Li4Y3PaTe8 (space group R-3m) was studied in r2SCAN+rVV10, where its energy above hull equals 22 meV/atom, its cohesive energy equals 4.29 eV/atom, its states at Fermi level equals 0.38 per eV per atom, its unenhanced Sommerfeld coefficient equals 14.6 mJ/(mol K²), its density equals 5.62 g/cm³ and its formation energy with spin-orbit coupling equals -1.383 eV/atom. Au4ZnBi (space group P4/mmm) was studied in DFT (r2SCAN), where its energy above hull equals 100 meV/atom, its cohesive energy equals 2.91 eV/atom, its states at Fermi level equals 0.29 per eV per atom, its unenhanced Sommerfeld coefficient equals 4.14 mJ/(mol K²), its density equals 15.45 g/cm³ and its formation energy with spin-orbit coupling equals 0.017 eV/atom. Within DFT (r2SCAN), NaRa3PdO6 (space group R-3c) is found to have an energy above hull of 0.0 meV/atom, a cohesive energy of 4.35 eV/atom, a states at Fermi level of 0.54 per eV per atom, an unenhanced Sommerfeld coefficient of 14.1 mJ/(mol K²), a density of 8.02 g/cm³ and a formation energy with spin-orbit coupling of -1.940 eV/atom. Ti3Au4Al (space group I4/mmm) was studied in DFT (r2SCAN), where its energy above hull equals 58 meV/atom, its cohesive energy equals 4.37 eV/atom, its states at Fermi level equals 0.43 per eV per atom, its unenhanced Sommerfeld coefficient equals 8.00 mJ/(mol K²), its density equals 11.83 g/cm³ and its formation energy with spin-orbit coupling equals -0.486 eV/atom. Ni3SnTe5 (space group P2/m) was studied in DFT (r2SCAN), where its energy above hull equals 55 meV/atom, its cohesive energy equals 3.36 eV/atom, its states at Fermi level equals 0.55 per eV per atom, its unenhanced Sommerfeld coefficient equals 11.61 mJ/(mol K²), its density equals 7.66 g/cm³ and its formation energy with spin-orbit coupling equals -0.183 eV/atom. Within DFT (r2SCAN), Zr2TcTl (space group P4/mmm) is found to have an energy above hull of 0.0 meV/atom, a cohesive energy of 5.25 eV/atom, a states at Fermi level of 0.35 per eV per atom, an unenhanced Sommerfeld coefficient of 3.28 mJ/(mol K²), a density of 9.91 g/cm³ and a formation energy with spin-orbit coupling of -0.346 eV/atom. Within r2SCAN+rVV10, Y3InTe2 (space group Immm) is found to have an energy above hull of 20 meV/atom, a cohesive energy of 4.72 eV/atom, a states at Fermi level of 0.22 per eV per atom, an unenhanced Sommerfeld coefficient of 3.12 mJ/(mol K²), a density of 6.02 g/cm³ and a formation energy with spin-orbit coupling of -1.270 eV/atom. YbZn2P2 (space group P-3m1) was studied in DFT (r2SCAN), where its energy above hull equals 0.0 meV/atom, its cohesive energy equals 3.21 eV/atom, its states at Fermi level equals 0.15 per eV per atom, its unenhanced Sommerfeld coefficient equals 1.80 mJ/(mol K²), its density equals 6.59 g/cm³ and its formation energy with spin-orbit coupling equals -0.858 eV/atom.